Computed values

Task: estimate the DFT (r2SCAN) result for orthorhombic Pt2Sr3Ge2 (space group Immm, no. 71).
Answer: wavelength of the dip in reflectivity 740 nm and reflectivity at the dip 49 %